| crystal | symmetry | system | functional | remark | result |
|---|---|---|---|---|---|
| Ni3Fe4 | #191 | - | r2SCAN | - | unscreened Drude plasma frequency ħω_p 5.86 eV; lowest of the three principal unscreened plasma energies 5.79 eV; lowest plasmon excitation energy 9.37 eV; localised surface plasmon Q factor (−ε1/ε2) for 633 nm light 0.22; solar absorptivity of the opaque material 34 %; daylight transmission at 10 nm thickness 18 % |
| AgBa3 | #123 | - | r2SCAN | - | volume scaling exponent of the magnetic moment 1.87; B 13.4 GPa |
| RbScCr2O8 | C2/m | - | r2SCAN | - | lattice vibrational free energy at 50 K 72 meV per atom; lattice vibrational free energy at 100 K 69 meV per atom; lattice vibrational free energy at 200 K 55 meV per atom; lattice vibrational free energy at 298 K 34 meV per atom; lattice vibrational free energy at 600 K -65 meV per atom; lattice vibrational free energy at 1000 K -250 meV per atom |
| Ti4Mn5Al | P4/mmm | - | r2SCAN | - | Vzz at the Al nucleus -0.80 ×10²¹ V/m²; ηQ(Al) 0.00; Al quadrupolar coupling magnitude 2.84 MHz; highest zero-field quadrupole resonance frequency of the Al nuclei 0.852 MHz |
| NbCu2Ba2F12 | #2 | - | r²SCAN+U | the magnetic order is undecided | net spin moment 0.06 μB/atom |
| CsOH | #36 | - | r2SCAN | - | mean atomic volume 18.6 Å3/atom |
| Pt6CrTa | #123 | - | r2SCAN | - | Ta 5d electron count per atom (filled states) 3.8; centroid of the occupied Ta 5d PDOS (EF = 0) -4.18 eV; Cr 3d electron count per atom (filled states) 4.9; centroid of the occupied Cr 3d PDOS (EF = 0) -1.72 eV; Pt 5d electron count per atom (filled states) 8.9; centroid of the occupied Pt 5d PDOS (EF = 0) -3.81 eV |
| GaAgTeSe | #9 | (010) facet, AgTe-terminated, with GaSe beneath, from the bulk band edges | HSE06 | - | surface electron affinity 4.33 eV |
| ZnLaAsSe | #166 | - | r²SCAN+rVV10 shifted to the HSE06 gap | - | n(E ⊥ c) at 589 nm 3.62; c-axis refractive index at 589 nm 3.35 |
| GaBe2NaF8 | #12 | - | r2SCAN | - | energy above hull (E_hull) 39 meV per atom; atomization energy per atom 4.75 eV/atom; ρ_calc 3.10 g/cm3 |
| WLu2O6 | #13 | O-site vacancy, site 4g at 0.35 0.03 0.07, in the growth that favours it most | r²SCAN with HSE06 band edges | further charges may be stable | defect formation energy of the +2 charge state for EF at the valence band edge -5.13 eV; defect formation energy of the +1 charge state for EF at the valence band edge -1.58 eV; defect formation energy of the 0 charge state for EF at the valence band edge 2.14 eV |
| Sr2Pt2Al | Immm | - | r2SCAN | - | Vzz at the Sr nucleus -6.71 ×10²¹ V/m²; ηQ(Sr) 0.39; Sr quadrupolar coupling magnitude 49.5 MHz; highest zero-field quadrupole resonance frequency of the Sr nuclei 8.14 MHz; Vzz at the Al nucleus 3.32 ×10²¹ V/m²; ηQ(Al) 0.40 |
| Pd2CaSb | #62 | - | r2SCAN | - | shortest Pd–Sb distance 2.63 Å; shortest Ca–Pd distance 3.10 Å |
| Sb3Te2S8 | C2/m | - | r²SCAN+rVV10 | - | Vzz at the Te nucleus 20.8 ×10²¹ V/m²; ηQ(Te) 0.33 |
| CuLa2LiO2Te2 | #115 | - | r2SCAN | - | electron density-of-states effective mass 2.0 m0; effective conduction band density of states (300 K) 7e+19 per cm³; energy separation to the next conduction band 0.00 eV; hole mass 0.65 m0; density of states effective mass of holes 2.1 m0; effective density of states at the valence band edge at room temperature 7.4e+19 per cm³ |
| NaRbO | #129 | (100) facet, 10.1 Å film | HLE17 | - | surface electron affinity 1.37 eV |